Computed values

Calculations on Ga3IrY2 (P6_3/mmc) with r²SCAN yield an average Y Bader charge of 1.52 e, an average Ir Bader charge of -1.83 e and an average Ga Bader charge of -0.40 e.

With r2SCAN+U, we obtain for NiRuF5 (C2/c) an average Ni Bader charge of 1.51 e, an average Ru Bader charge of 1.83 e and an average F Bader charge of -0.67 e.

With r2SCAN+rVV10, we obtain for Te2Y (C2/m) an average Y Bader charge of 1.78 e and an average Te Bader charge of -0.89 e.

With r2SCAN+U+rVV10, we obtain for AgBr6KMn (P312) an average K Bader charge of 0.85 e, an average Ag Bader charge of 0.73 e, an average Mn Bader charge of 1.38 e and an average Br Bader charge of -0.50 e.

Calculations on In3La10Sb3 (P-62m) with r²SCAN yield an average La Bader charge of 1.10 e, an average In Bader charge of -1.85 e and an average Sb Bader charge of -1.82 e.

Calculations on Ca2NiPdSn4 (Amm2) with r²SCAN yield an average Ca Bader charge of 1.37 e, an average Ni Bader charge of -0.63 e, an average Pd Bader charge of -1.03 e and an average Sn Bader charge of -0.27 e.

Calculations on Au4Ba2CuGa3 (P-4m2) with r²SCAN yield an average Ba Bader charge of 1.33 e, an average Cu Bader charge of 0.06 e, an average Au Bader charge of -0.93 e and an average Ga Bader charge of 0.34 e.

With r2SCAN+U, we obtain for Ba2NiRuO6 (R-3m) an average Ba Bader charge of 1.62 e, an average Ni Bader charge of 1.35 e, an average Ru Bader charge of 2.17 e and an average O Bader charge of -1.13 e.

Calculations on C2EuMgO6 (R-3) with r²SCAN yield an average Eu Bader charge of 1.69 e, an average Mg Bader charge of 1.79 e, an average C Bader charge of 2.37 e and an average O Bader charge of -1.37 e.

With r²SCAN, we obtain for Ni6Cu5Al (Immm) an average Ni Bader charge of -0.29 e, an average Cu Bader charge of -0.05 e and an average Al Bader charge of 2.01 e.

With r2SCAN+U+rVV10, we obtain for Cl5Cr3F (Cmmm) an average Cr Bader charge of 1.42 e, an average Cl Bader charge of -0.69 e and an average F Bader charge of -0.81 e.

With r²SCAN, we obtain for Ba2Mg3Pd2 (C2/m) an average Ba Bader charge of 1.03 e, an average Mg Bader charge of 1.02 e and an average Pd Bader charge of -2.56 e.

Calculations on NNb2O5Y (P1) with r²SCAN yield an average Y Bader charge of 2.28 e, an average Nb Bader charge of 2.75 e, an average O Bader charge of -1.26 e and an average N Bader charge of -1.47 e.

With r2SCAN+rVV10, we obtain for C10H12N2 (Cc) an average C Bader charge of 0.17 e, an average H Bader charge of 0.07 e and an average N Bader charge of -1.27 e.

Calculations on Al2LaPd5 (Immm) with r²SCAN yield an average La Bader charge of 1.61 e, an average Pd Bader charge of -1.04 e and an average Al Bader charge of 1.79 e.

Calculations on C14H28N2O12Zn (P-1) with r2SCAN+rVV10 yield an average N Bader charge of -1.34 e, an average H Bader charge of 0.40 e, an average Zn Bader charge of 1.39 e, an average C Bader charge of 0.40 e and an average O Bader charge of -1.28 e.

Calculations on Lu2Nb2O7 (Fd-3m) with r²SCAN yield an average Lu Bader charge of 2.25 e, an average Nb Bader charge of 2.51 e and an average O Bader charge of -1.36 e.

With r²SCAN, we obtain for TlBC4N4 (I41/a) an average Tl Bader charge of 0.88 e, an average B Bader charge of 2.13 e, an average C Bader charge of 0.59 e and an average N Bader charge of -1.35 e.

Calculations on O15Rh5Sr6 (R32) with r²SCAN yield an average Sr Bader charge of 1.64 e, an average Rh Bader charge of 1.39 e and an average O Bader charge of -1.12 e.

With r2SCAN+rVV10, we obtain for GeMgS3 (P2_1/c) an average Mg Bader charge of 1.69 e, an average Ge Bader charge of 1.43 e and an average S Bader charge of -1.04 e.

Calculations on Cl3FrYb (Pm-3m) with r2SCAN+rVV10 yield an average Fr Bader charge of 0.88 e, an average Yb Bader charge of 1.59 e and an average Cl Bader charge of -0.83 e.

Calculations on GaLi2Zn (F-43m) with r²SCAN yield an average Li Bader charge of 0.84 e, an average Zn Bader charge of -0.69 e and an average Ga Bader charge of -1.00 e.

With r²SCAN, we obtain for Y2HfN3 (Immm) an average Y Bader charge of 1.86 e, an average Hf Bader charge of 2.21 e and an average N Bader charge of -1.98 e.

Calculations on Cu3La5 (P4/mmm) with r²SCAN yield an average La Bader charge of 0.80 e and an average Cu Bader charge of -1.33 e.